DFT results

titanium aluminum silicide TiAlSi (space group Cmcm), using the TiGaSi cell parameters by DFT (LDA) -> electronic density of states near the Fermi level (within about 0.2 eV) 0.523 states/eV per atom